Calculated properties

r2SCAN run on Rb2Hf3OF12 (R-3m), temperature: 300 K finished: median phonon mean free path for heat conduction = 12 nm, median phonon group velocity (heat-carrying modes) = 2.0 km s⁻¹, median τph (heat carriers) = 5.3 ps